ZrCr₃Ge₂ (zirconium chromium germanide) (P6₃/mmc, #194) / r²SCAN / magnetic moment: 0.33 μB/atom
TiV₂CN₂ (P3m1, #156) / r2SCAN+rVV10 / magnetic moment: 0.26 μB/atom
V₁₅Rh intermetallic (Pm-3m, #221) / r²SCAN / magnetic moment: 0.15 μB/atom
Fe₅PtPd₃Ni intermetallic (P4mm, #99), (110)-oriented surface, 5.6 Å film / HSE / magnetic moment: 1.90 μB/atom